Computed values

With r²SCAN, we obtain for intermetallic GdYPt (#62) a unit cell volume of 305.2 Å³ and a number of atoms in the cell of 12.
With r²SCAN+rVV10, we obtain for manganese thiophosphate (#162) a unit cell volume of 204.7 Å³, a number of formula units Z of 2 and a volume per atom of 20.47 Å³.
With r²SCAN, we obtain for potassium tungsten oxide (KW2O5) (#62) a unit cell volume (32 atoms) of 438.7 Å³.
Calculations on potassium vanadium oxide (KV3O5) (#1) with r²SCAN+U yield a unit cell volume of 215.1 Å³, a number of formula units Z of 2 and a volume per atom of 11.95 Å³.
With r²SCAN, we obtain for lithium silver antimonide (Li4Ag3Sb2) (#156) a unit cell volume of 487.6 Å³ and a number of atoms in the cell of 27.
Calculations on Al2Cd2GeN6Si (#1) with GGA-PBEsol yield a unit cell volume of 140.4 Å³ and a number of formula units Z of 1.
Calculations on carbon (#12) with SCC-DFTB (tight binding) yield a unit cell volume (12 atoms) of 72.89 Å³.
Calculations on intermetallic Hf2MoRu (#123) with PET-OMAD-S (machine-learned potential) yield a unit cell volume (Z = 1) of 68.27 Å³.
Calculations on GePtTe (#29) with r²SCAN+rVV10 yield a unit cell volume of 247.4 Å³, a number of formula units Z of 4 and a volume per atom of 20.62 Å³.
Calculations on zinc tin oxide (ZnSn3O4) (#99) with optB88-vdW yield a unit cell volume of 151.9 Å³ and a number of formula units Z of 1.
With r²SCAN, we obtain for Ba2BrN2 (#15) a unit cell volume of 500.5 Å³, a number of atoms in the cell of 20 and a volume per atom of 25.03 Å³.
With GGA-PBE, we obtain for Cu2LiPS4 (#31) a unit cell volume (16 atoms) of 293.4 Å³.
With r²SCAN+U, we obtain for Co3O16Te2Ti3 (#8) a unit cell volume (48 atoms) of 558.2 Å³ and a volume per atom of 11.63 Å³.
With GGA-PBE, we obtain for yttrium scandium nitride (YSc4N5) (#87) a unit cell volume of 244.1 Å³ and a number of formula units Z of 2.
With r²SCAN, we obtain for Ti2NiAl3 (R-3m) a unit cell volume (hexagonal axes, 18 atoms) of 264.7 Å³ and a volume per atom of 14.71 Å³.
Calculations on GaSbSi2 (#31) with r²SCAN+rVV10 yield a unit cell volume of 1935 Å³ and a number of atoms in the cell of 80.
With GGA-PBE, we obtain for nickel beryllium boride (Ni2Be3B2) (#15) a unit cell volume (28 atoms) of 219.5 Å³.
With PET-OMAD-S (machine-learned potential), we obtain for ordered Mg0.4Cd0.6S0.2Te0.8 (#8) a unit cell volume (20 atoms) of 629.7 Å³.
Calculations on strontium calcium oxide (SrCaO2) (#166) with LDA yield a unit cell volume (hexagonal axes) of 176.5 Å³ and a number of formula units Z of 3.
Calculations on bismuth oxyselenide (#139) with LAK yield a unit cell volume of 195.5 Å³ and a number of atoms in the cell of 10.
Calculations on LiIn (Fd-3m) with r²SCAN yield a unit cell volume (16 atoms) of 318.7 Å³.
Calculations on GdCo3 (R-3m) with r²SCAN yield a unit cell volume (hexagonal axes, Z = 9) of 535.3 Å³.
Calculations on C52H46O4 (P-1) with rVV10 yield a unit cell volume (102 atoms) of 927.5 Å³.
Calculations on calcium indium antimonide (Ca5In4Sb5) (#104) with r²SCAN+rVV10 yield a unit cell volume (Z = 2) of 813.4 Å³.